Calculated properties

crystal & space group & functional & result \\
\hline
Mg3ZnGe2O8 & R-3m & vdW-DF-C09 & conventional cell volume (hexagonal axes, 42 atoms) 434.1 Å³ \\
MgBeSn2As4 & I-4 & r²SCAN+rVV10 & conventional cell volume 392.8 Å³; number of formula units Z 2 \\
ordered Cd0.5Hg0.5S0.5Se0.5 & P3m1 & WC & conventional cell volume (4 atoms) 108.0 Å³ \\
Pb3CaO4 & Cmmm & MACE-MPA-0 (machine-learned potential) & conventional cell volume 278.8 Å³; number of atoms in the cell 16 \\